DFT results

Calculations on O vacancy in Ca11Al14O32 (C2) (site 4c at 0.22 0.3 0.63) with r2SCAN with HSE06 band edges (remark: further charges may be stable) yield a unpaired electrons (charge +2) of 0.00, a unpaired electrons (charge +1) of 1 and a unpaired electrons (charge 0) of 0.00.
Calculations on orthorhombic hafnium zirconium gallium nitride (Hf₂ZrGaN) (No. 63) with r2SCAN yield a volume of 16.6 Å³/atom.
With r2SCAN+rVV10, we obtain for hexagonal Tc(10-10)/anti-ThCr2Si2-type Gd₂BiO₂(101) a work of separation of 1.93 J/m², a shortest distance across of 2.06 Å and a contact potential of 0.97 eV.
With r2SCAN, we obtain for CuScZrS4 (Imma) (at 600 K) a lattice thermal conductivity within one 100 nm grain (a) of 1.8 W/(m K), a lattice thermal conductivity within one 100 nm grain (b) of 1.7 W/(m K) and a lattice thermal conductivity within one 100 nm grain (c) of 1.6 W/(m K).